According to DFT-r2SCAN, ordered Ga0.5Al1.5O3 in Ia-3 has an elastic shear modulus of 127 GPa and an elastic modulus of 323 GPa.
At the r2SCAN with spin–orbit coupling level, holes in rock-salt CaTe shows a maximum power factor divided by relaxation time at 300 K of 5.0 ×10¹⁰ W/(m K² s), a maximum power factor divided by relaxation time at 600 K of 13 ×10¹⁰ W/(m K² s) and a maximum power factor divided by relaxation time at 900 K of 23 ×10¹⁰ W/(m K² s).
According to r2SCAN+rVV10, CsTaN2 in I-42d has a density of 6.79 g/cm³, an energy above the convex hull of competing phases of -255 meV/atom and an atomization energy per atom of 5.85 eV atom⁻¹.
At the DFT-r2SCAN level, SnSc4C2S in P-6m2 shows a wavelength of the dip in R(λ) of 420 nm and a reflectance at the dip of 34 %.
At the r2SCAN+rVV10 shifted to the HSE06 gap level, AgLi2SbSe4 in I-4 shows a refractive index n (λ → ∞) of 2.52, a clamped-ion dielectric permittivity ε(∞) of 6.36, a n at 589 nm of 3.13, an optical anisotropy Δn in the long-wavelength limit of 0.114, a birefringence at a wavelength of 589 nm of 0.291 and a direct-transition absorption onset at α = 1 × 10⁴ cm⁻¹ of 1.82 eV.
According to DFT-HSE06, a neutral Mo monovacancy (site 3 of 3) in Mo3TiC2N2 in P3m1 (32 atoms/cell) has a DOS within ~0.4 eV of EF of 0.222 states/eV per atom, a spin polarization near EF of 1.17 %, a total magnetization of the cell of 3.466 μ_B and a maximum local spin moment of 0.464 μ_B.
At the r2SCAN+U level, MnFrAtO6 in P312 shows a me* of 1.20 m₀.
At the PBEsol+DMFT level, SrMn2Sb2 in P-3m1 shows a largest local d moment surviving at long times in the paramagnet of 4.742 μ_B and a maximum instantaneous local moment of a d shell of 4.771 μ_B.
At the DFT-r2SCAN level, Ir2NbMg in P4/mmm shows a ρλ product along the least favorable axis of 8.60 ×10⁻¹⁶ Ω m².
At the DFT-PBEsol level, the (001) facet of InPtSr in P213 (slab thickness = 14.0 Å) shows a surface energy per unit area of 0.82 J/m².
According to mBEEF, the (010) surface of AgTl2CrCl6 in C2/m (13.8 Å film) has a maximum local spin moment of 2.983 μ_B.
At the DFT-r2SCAN level, Pt2CoCaSi2 in Cmmm shows a magnitude of e²qQ/h at the Co site of 38.3 MHz, a highest nuclear quadrupole resonance frequency of cobalt of 8.17 MHz, a main component Vzz of the EFG tensor at Si of -4.29 ×10²¹ V/m² and an electric field gradient asymmetry η at the silicon nucleus of 0.02.